Simulation summary

- IrTi$_{5}$ (Cmmm): PBEsol+DMFT Sommerfeld constant 26.400 mJ/(mol K²)
- Ru$_{4}$TaY$_{3}$ (P4/mmm): r2SCAN energy above hull (E$_{hull}$) 18 meV atom⁻¹, cohesive energy per atom 6.06 eV per atom, density of states at the Fermi level 0.35 per eV per atom, band-structure Sommerfeld coefficient γ$_{band}$ 6.64 mJ/(mol K²), density ρ 9.59 g/cm3, heat of formation with spin-orbit effects included -0.376 eV per atom
- In2Ga3Bi2 (C2/m): r²SCAN+rVV10 energy above hull (E$_{hull}$) 116 meV atom⁻¹, cohesive energy per atom 2.69 eV per atom, density of states at the Fermi level 0.40 per eV per atom, band-structure Sommerfeld coefficient γ$_{band}$ 6.65 mJ/(mol K²), density ρ 8.17 g/cm3, heat of formation with spin-orbit effects included 0.094 eV per atom
- HgCu$_{2}$GeSe$_{2}$S$_{2}$ (Fmm2): r2SCAN entropy of lattice vibrations at 50 K 50.4 J/(mol K), entropy of lattice vibrations at 100 K 119.2 J/(mol K), entropy of lattice vibrations at 200 K 225.6 J/(mol K), entropy of lattice vibrations at 298 K 297.6 J/(mol K), entropy of lattice vibrations at 600 K 432.0 J/(mol K), entropy of lattice vibrations at 1000 K 533.6 J/(mol K)
- AlRh$_{5}$Ti$_{2}$ (Pbam): r2SCAN energy above hull (E$_{hull}$) 0.0 meV atom⁻¹, cohesive energy per atom 5.93 eV per atom, density of states at the Fermi level 0.54 per eV per atom, band-structure Sommerfeld coefficient γ$_{band}$ 10.16 mJ/(mol K²), density ρ 9.49 g/cm3
- Al$_{2}$Co$_{3}$Ag$_{3}$ (Pm): PBEsol+DMFT Sommerfeld constant 111.28 mJ/(mol K²)
- Cu$_{3}$PtTi$_{2}$ (Fddd): r2SCAN energy above hull (E$_{hull}$) 69 meV atom⁻¹, cohesive energy per atom 4.80 eV per atom, density of states at the Fermi level 0.44 per eV per atom, band-structure Sommerfeld coefficient γ$_{band}$ 6.18 mJ/(mol K²), density ρ 9.69 g/cm3, heat of formation with spin-orbit effects included -0.344 eV per atom
- Cu$_{3}$Ni$_{4}$Co (Cmm2): PBEsol+DMFT Sommerfeld constant 113.52 mJ/(mol K²)